Calculated properties

We ran DFT-HSE06 on Cl on O's site next to Si on Zr's site in monoclinic ZrO2 (space group P21/c) (remark: Cl_O–Si_Zr(+5) can rearrange into a lower defect; Cl_O–Si_Zr(+5) may not be converged; the host may rearrange around Cl_O–Si_Zr(+5); shallow levels aren't counted) and found that its maximum stable charge is 5 e.
We ran DFT-HSE06 on the (Be_Ga–Mg_Ga) defect complex in GaN (gallium mononitride) (remark: the host may rearrange around Be_Ga–Mg_Ga(+1); shallow levels aren't counted) and found that its maximum stable charge is 1 e.
We ran DFT-HSE06 on the (Ge_Si–V_Si) defect complex in 4H-carborundum (remark: Ge_Si–v_Si(0) can rearrange into a lower defect; Ge_Si–v_Si can rearrange into a lower defect; shallow levels aren't counted) and found that its maximum stable charge is 0 e.